Simulation summary

formula  space group  case  theory  remark  result  experiment
La5Pt2Al3  Cmcm  -  r²SCAN  -  energy above hull 47 meV/atom; cohesive energy 4.93 eV/atom; states at Fermi level 0.80 per eV per atom; unenhanced Sommerfeld coefficient 18.9 mJ/(mol K²); density 7.10 g/cm³; formation energy with spin-orbit coupling -0.747 eV/atom  -
CuBe2GaS4  I-42m, no. 121  -  r²SCAN  -  vibrational entropy (50 K) 11.2 J/(mol K); vibrational entropy (100 K) 44.0 J/(mol K); vibrational entropy (200 K) 114.4 J/(mol K); vibrational entropy (298 K) 174.4 J/(mol K); vibrational entropy (600 K) 299.2 J/(mol K); vibrational entropy (1000 K) 398.4 J/(mol K)  -
SrIr2In2  P21/m, no. 11  -  r²SCAN  -  energy above hull 56 meV/atom; cohesive energy 4.54 eV/atom; states at Fermi level 0.49 per eV per atom; unenhanced Sommerfeld coefficient 5.75 mJ/(mol K²); density 10.23 g/cm³; formation energy with spin-orbit coupling -0.354 eV/atom  -
Y4C7  P21/c, no. 14  -  r²SCAN  -  isochoric heat capacity (50 K) 31 J/(mol K); isochoric heat capacity (100 K) 89 J/(mol K); isochoric heat capacity (200 K) 162 J/(mol K); isochoric heat capacity (298 K) 197 J/(mol K); isochoric heat capacity (600 K) 241 J/(mol K); isochoric heat capacity (1000 K) 260 J/(mol K)  -
SrCuSi2  Pnma, no. 62  -  r²SCAN  -  energy above hull 59 meV/atom; cohesive energy 4.14 eV/atom; states at Fermi level 0.30 per eV per atom; unenhanced Sommerfeld coefficient 2.84 mJ/(mol K²); density 4.39 g/cm³  -
Hf2RhZn  P4/mmm  (110) surface, 4.6 Å film  PBEsol+DMFT  -  electronic heat capacity coefficient γ 16.676 mJ/(mol K²)  -
SrLaCo2Si2  P4mm, no. 99  -  r²SCAN  -  energy above hull 43 meV/atom; cohesive energy 4.59 eV/atom; states at Fermi level 0.63 per eV per atom; unenhanced Sommerfeld coefficient 8.88 mJ/(mol K²); density 4.98 g/cm³  -
Sc2B3C  Pmm2  -  r²SCAN  -  energy above hull 13 meV/atom; cohesive energy 6.52 eV/atom; states at Fermi level 0.22 per eV per atom; unenhanced Sommerfeld coefficient 3.06 mJ/(mol K²); density 3.94 g/cm³  -
Sr3CaRh  C2/m, no. 12  -  r²SCAN  -  energy above hull 28 meV/atom; cohesive energy 2.76 eV/atom; states at Fermi level 0.58 per eV per atom; unenhanced Sommerfeld coefficient 6.80 mJ/(mol K²); density 3.36 g/cm³  -
TaNb8  I4/mmm  -  r²SCAN  -  energy above hull 1 meV/atom; cohesive energy 6.60 eV/atom; states at Fermi level 1.38 per eV per atom; unenhanced Sommerfeld coefficient 29.34 mJ/(mol K²); density 9.45 g/cm³; formation energy with spin-orbit coupling -0.001 eV/atom  -
VFeGaC  P63mc, no. 186  -  PBEsol+DMFT  -  electronic heat capacity coefficient γ 32.428 mJ/(mol K²)  -
Co–Hf–Fe glass (70 at.% Co, 18 at.% Hf and 12 at.% Fe)  -  -  r²SCAN  a learned potential made the glass  vibrational entropy at 300 K 3.93 k_B per atom; zero-point energy 32.7 meV/atom  -
BaYMn4P4  P4/mmm  -  r²SCAN  -  energy above hull 97 meV/atom; cohesive energy 4.23 eV/atom; states at Fermi level 0.29 per eV per atom; unenhanced Sommerfeld coefficient 6.8 mJ/(mol K²); density 5.14 g/cm³  -
BaPd2Al  R-3m, no. 166  -  r²SCAN  -  energy above hull 20 meV/atom; cohesive energy 4.20 eV/atom; states at Fermi level 0.48 per eV per atom; unenhanced Sommerfeld coefficient 4.52 mJ/(mol K²); density 6.58 g/cm³  -
In3GaS4  Pm, no. 6  -  PET-OMAD-S (machine-learned potential)  -  mean linear thermal expansion coefficient at 300 K 4.327 10⁻⁶/K; mean Grüneisen parameter at 300 K 0.154; heat capacity at constant pressure at 300 K 185.12 J/(mol K); entropy at 298.15 K 274.24 J/(mol K)  -
MgLaAgP2  P3m1, no. 156  -  PET-OMAD-S (machine-learned potential)  -  entropy at 298.15 K 164.50 J/(mol K)  -
VMo4  R-3m, no. 166  -  PBEsol+DMFT  -  electronic heat capacity coefficient γ 6.915 mJ/(mol K²)  -
CdCl2-type CoCl2  R-3m  -  r2SCAN+U+rVV10  -  isochoric heat capacity (50 K) 17.1 J/(mol K); isochoric heat capacity (100 K) 43.2 J/(mol K); isochoric heat capacity (200 K) 63.9 J/(mol K); isochoric heat capacity (298 K) 69.6 J/(mol K); isochoric heat capacity (600 K) 73.5 J/(mol K); isochoric heat capacity (1000 K) 74.4 J/(mol K)  heat capacity 78.6 J/(mol K) (298 K)
YBiO3  Pnma  -  r²SCAN  -  vibrational entropy (50 K) 13.0 J/(mol K); vibrational entropy (100 K) 39.0 J/(mol K); vibrational entropy (200 K) 89.0 J/(mol K); vibrational entropy (298 K) 128.0 J/(mol K); vibrational entropy (600 K) 207.5 J/(mol K); vibrational entropy (1000 K) 269.5 J/(mol K)  -
Ca3BN3  P4/mmm  -  r2SCAN, harmonic  -  ratio of the lowest phonon gap's upper edge to its lower (1 if there is no gap) by r2SCAN 1.02; zero-point energy by r2SCAN 74.3 meV per atom; vibrational entropy at 298 K by r2SCAN 135.1 J/(mol K)  -
infinite-layer SrCuO2  P4/mmm, no. 123  -  r²SCAN  -  energy above hull 9 meV/atom; cohesive energy 4.77 eV/atom; states at Fermi level 0.05 per eV per atom; unenhanced Sommerfeld coefficient 0.48 mJ/(mol K²); density 5.78 g/cm³  SrCuO2 (Cmcm): density 5.32 g/cm³ (single crystal, X-ray density)
YSnTe  P4/nmm, no. 129  -  r2SCAN+rVV10  -  energy above hull 22 meV/atom; cohesive energy 4.59 eV/atom; states at Fermi level 0.46 per eV per atom; unenhanced Sommerfeld coefficient 3.27 mJ/(mol K²); density 6.66 g/cm³; formation energy with spin-orbit coupling -1.146 eV/atom  -
YScCuAl  F-43m, no. 216  -  r²SCAN  -  energy above hull 74 meV/atom; cohesive energy 4.22 eV/atom; states at Fermi level 0.65 per eV per atom; unenhanced Sommerfeld coefficient 6.12 mJ/(mol K²); density 4.53 g/cm³  -
holmium hydride oxide (HoHO)  F-43m, no. 216  -  r²SCAN  -  isochoric heat capacity (50 K) 9.3 J/(mol K); isochoric heat capacity (100 K) 21.6 J/(mol K); isochoric heat capacity (200 K) 36.9 J/(mol K); isochoric heat capacity (298 K) 45.9 J/(mol K); isochoric heat capacity (600 K) 61.8 J/(mol K); isochoric heat capacity (1000 K) 69.3 J/(mol K)  -
USc2NbC4  P2/m, no. 10  -  r²SCAN  -  energy above hull 7 meV/atom; cohesive energy 6.92 eV/atom; states at Fermi level 0.46 per eV per atom; unenhanced Sommerfeld coefficient 8.72 mJ/(mol K²); density 7.52 g/cm³; formation energy with spin-orbit coupling -0.654 eV/atom  -
VRe8  I4/mmm, no. 139  -  PBEsol+DMFT  -  electronic heat capacity coefficient γ 21.303 mJ/(mol K²)  -
Y6Te3Se2S  C2/m  -  r2SCAN+rVV10  -  energy above hull 35 meV/atom; cohesive energy 5.36 eV/atom; states at Fermi level 0.30 per eV per atom; unenhanced Sommerfeld coefficient 8.5 mJ/(mol K²); density 5.93 g/cm³; formation energy with spin-orbit coupling -1.853 eV/atom  -
Nb4WIr5  P4/mmm  -  r²SCAN  -  energy above hull 25 meV/atom; cohesive energy 7.46 eV/atom; states at Fermi level 0.74 per eV per atom; unenhanced Sommerfeld coefficient 17.5 mJ/(mol K²); density 16.1 g/cm³; formation energy with spin-orbit coupling -0.522 eV/atom  -
BeS  P42/mnm  -  LDA  -  lowest optical phonon at the zone centre (negative if imaginary) 63.50 cm⁻¹; mean linear thermal expansion coefficient at 300 K 4.926 10⁻⁶/K; mean Grüneisen parameter at 300 K 0.664; heat capacity at constant pressure at 300 K 36.20 J/(mol K); entropy at 298.15 K 31.28 J/(mol K)  BeS (F-43m): heat capacity 34 J/(mol K) (298 K); BeS (cubic, F-43m): standard entropy 34 J/(mol K)
V2CN  Amm2, no. 38  -  PBEsol+DMFT  -  electronic heat capacity coefficient γ 4.364 mJ/(mol K²)  -
Sr2Cu3O5  Cmmm  -  r²SCAN  -  isochoric heat capacity (50 K) 36 J/(mol K); isochoric heat capacity (100 K) 102 J/(mol K); isochoric heat capacity (200 K) 178 J/(mol K); isochoric heat capacity (298 K) 210 J/(mol K); isochoric heat capacity (600 K) 238 J/(mol K); isochoric heat capacity (1000 K) 245 J/(mol K)  -
WRuCu  I4mm  -  PBEsol+DMFT  -  electronic heat capacity coefficient γ 8.064 mJ/(mol K²)  -